formula  symmetry  theory  elastic stiffness C46 [GPa]
Mg2ZnO3  Cc  r2SCAN meta-GGA  -27.5